Computed values

| formula | space group | theory | magnetization M [μ_B/atom] |
|---|---|---|---|
| KReCl6 | R-3 | r2SCAN+SOC | 0.24 |
| orthorhombic FeBiO₄ | Cmmm | r2SCAN+rVV10 | 0.82 |
| hexagonal Ti₃SiC₂ | P6₃/mmc | vdW-DF2 | 0.00 |
| rhombohedral Ca₂MnCl₆ | R-3 | BEEF-vdW | 0.56 |